{"formula": "Pd8Ga2Sn", "sg": "C2/m", "case": "119Sn Mössbauer spectrum", "xc": "DFT (r2SCAN)", "Sn Mössbauer isomer shift with respect to CaSnO3 or SnO2 [mm/s]": 1.55, "Sn Mössbauer ΔEQ [mm/s]": 0.86, "electric field gradient (EFG) Vzz at tin nuclei [×10²¹ V/m²]": -10.4, "tin electric field gradient (EFG) asymmetry parameter": 0.01}
{"formula": "CaSnRuO6", "sg": "P-31c", "case": "119Sn Mössbauer spectrum", "xc": "DFT (r2SCAN)", "Sn Mössbauer isomer shift with respect to CaSnO3 or SnO2 [mm/s]": 0.28, "Sn Mössbauer ΔEQ [mm/s]": -0.43, "electric field gradient (EFG) Vzz at tin nuclei [×10²¹ V/m²]": 5.15, "tin electric field gradient (EFG) asymmetry parameter": 0.00}
{"formula": "Sc8Ru2Sn", "sg": "Imm2", "case": "119Sn Mössbauer spectroscopy", "xc": "DFT (r2SCAN)", "Sn Mössbauer isomer shift with respect to CaSnO3 or SnO2 [mm/s]": 1.75, "Sn Mössbauer ΔEQ [mm/s]": 0.31, "electric field gradient (EFG) Vzz at tin nuclei [×10²¹ V/m²]": -3.55, "tin electric field gradient (EFG) asymmetry parameter": 0.57}
{"formula": "HfMoSn4", "sg": "I4/mcm", "case": "119Sn Mössbauer spectrum", "xc": "DFT (r2SCAN)", "Sn Mössbauer isomer shift with respect to CaSnO3 or SnO2 [mm/s]": 2.00, "Sn Mössbauer ΔEQ [mm/s]": 1.53, "electric field gradient (EFG) Vzz at tin nuclei [×10²¹ V/m²]": -18.0, "tin electric field gradient (EFG) asymmetry parameter": 0.35}